Calculations on NaCl-type LaO with PBEsol yield an electrical resistivity at 300 K of 15.3 uOhm cm. In experiments on LaO (Fm-3m), the resistivity is 270 μΩ cm (NaCl type, 300 K).

Calculations on YPd2In (space group Fm-3m) (on the lattice of YAu2In) with PBEsol yield a density of states within about 0.2 eV of the Fermi energy of 0.533 states/eV per atom and a ⟨v_F⟩ of 6.620 10⁵ m/s.